First-principles data

Compound; Space group; Functional; Result
PtCu2Al2; Cm; HSE06; "unit cell volume 134.9 Å³; number of atoms in the cell 10"
rock-salt CaS; Fm-3m; r2SCAN; unit cell volume (Z = 4) 184.8 Å³
CaCu4Ga intermetallic; Cmmm, orthorhombic; r2SCAN; "unit cell volume 183.1 Å³; number of formula units Z 2; volume per atom 15.26 Å³"
CrTi5HfN7 (chromium titanium hafnium nitride); R3m, rhombohedral; r2SCAN; unit cell volume (hexagonal axes, Z = 3) 408.2 Å³
cesium sulfamate (CsNH2SO3); P2_1/c, monoclinic; r2SCAN; unit cell volume (Z = 4) 473.9 Å³
AgPt intermetallic; P4/mmm, tetragonal; optB88-vdW; "unit cell volume 33.63 Å³; number of formula units Z 1; volume per atom 16.82 Å³"
Ta2VW3 intermetallic; P4/mmm, tetragonal; HSE06; "unit cell volume 95.81 Å³; number of formula units Z 1"
Si3GeSn2; I-4m2, tetragonal; PET-OMAD-S (machine-learned potential); "unit cell volume 299.0 Å³; number of atoms in the cell 12"
AgZnAlS3 (silver zinc aluminum sulfide); Cm, monoclinic; PET-OMAD-S (machine-learned potential); "unit cell volume (12 atoms) 242.6 Å³; volume per atom 20.22 Å³"
Xe; P63/mmc; HSE06+D3; "unit cell volume 144.3 Å³; number of atoms in the cell 2"
ordered Sn0.5Ge0.5; Pmna, orthorhombic; GFN1-xTB (tight binding); "unit cell volume (8 atoms) 226.1 Å³; volume per atom 28.26 Å³"
SrCaRh3Zn intermetallic; R3m, rhombohedral; SG4; "unit cell volume (hexagonal axes) 324.5 Å³; number of formula units Z 3"
Zr2N2O; C2/m; PBEsol; "unit cell volume 358.9 Å³; number of formula units Z 6"
MgCdSn2P4 (magnesium cadmium tin phosphide); I-4, tetragonal; r2SCAN; "unit cell volume 404.0 Å³; number of formula units Z 2"
Ge2SiO6; I-42d; PBE; "unit cell volume 582.5 Å³; number of formula units Z 4"
BaSrTi2O6; Amm2; PET-OMat-S (machine-learned potential); "unit cell volume 258.6 Å³; number of atoms in the cell 20"
Ca2ZnO3 (calcium zinc oxide); P-3m1, trigonal; vdW-DF-C09; unit cell volume (6 atoms) 72.95 Å³
Ba4AgAsI2; P2/m, monoclinic; r²SCAN+rVV10; "unit cell volume (Z = 1) 330.6 Å³; volume per atom 41.32 Å³"
CaAgAl3; Cmcm; r2SCAN; "unit cell volume 408.8 Å³; number of formula units Z 4"
SnSi4C5; I-4m2, tetragonal; PET-OMat-S (machine-learned potential); "unit cell volume 230.3 Å³; number of formula units Z 2; volume per atom 11.52 Å³"
Cu2BeCl4 (copper beryllium chloride); I-42m, tetragonal; r2SCAN; unit cell volume (14 atoms) 281.0 Å³
AgCuSnTe3 (silver copper tin telluride); P2_1/m, monoclinic; r2SCAN; "unit cell volume (12 atoms) 318.9 Å³; volume per atom 26.58 Å³"
ordered GeTe0.75S0.25; R3m, rhombohedral; vdW-DF-cx; "unit cell volume (hexagonal axes, 24 atoms) 615.6 Å³; volume per atom 25.65 Å³"
AuCu4In3; P-6m2; PBEsol; "unit cell volume 137.1 Å³; number of atoms in the cell 8; volume per atom 17.14 Å³"
KRh4As3 (potassium rhodium arsenide); P4/mmm, tetragonal; r2SCAN; "unit cell volume 151.2 Å³; number of atoms in the cell 8"
Pd2MnGa; Fm-3m; r2SCAN; "unit cell volume (Z = 4) 234.4 Å³; volume per atom 14.65 Å³"
SrAl; Cmcm; AM05; "unit cell volume (8 atoms) 262.5 Å³; volume per atom 32.81 Å³"
ZrTiO4; Cmmm; SevenNet-l3i5+D3(BJ) (machine-learned potential); unit cell volume (12 atoms) 141.9 Å³
TeO2; P43212; r²SCAN+D4; unit cell volume (Z = 4) 176.6 Å³
lead tetrafluoride (PbF4); I4/mmm, tetragonal; r²SCAN+rVV10; unit cell volume (Z = 2) 141.1 Å³
Zn2InHgAl2 intermetallic; P4mm, tetragonal; r²SCAN+D3(BJ); unit cell volume (Z = 1) 110.3 Å³
Ge2BiSb3Te8; R3m; LDA; "unit cell volume (hexagonal axes) 1254 Å³; number of formula units Z 3"